We ran BLYP on Na2In3Br2Cl3 in Cm (remark: doubtful) and found that its electron effective mass m* is 0.53 m₀.
We ran r²SCAN+rVV10 on Na3Er2TmTe6 in C2/m and found that its electron effective mass m* is 0.45 m₀.